In experiments on CaSnO3 (Pnma), the standard entropy is 83.7 J/(mol K) (298 K). PBEsol gives post-perovskite CaSnO$_{3}$ a mean linear expansion coefficient α at 300 K of 9.370 10⁻⁶/K, a Grüneisen constant γ at 300 K of 1.458, a C$_{p}$(300 K) of 100.50 J/(mol K) and an entropy (298.15 K) of 97.60 J/(mol K).
PET-OMAD-S (machine-learned potential) gives zinc-blende Si$_{0.5}$Ge$_{0.5}$ (under 1.5 GPa) a mean linear expansion coefficient α at 300 K of 3.146 10⁻⁶/K, a Grüneisen constant γ at 300 K of 0.460, a C$_{p}$(300 K) of 21.52 J/(mol K) and an entropy (298.15 K) of 25.89 J/(mol K).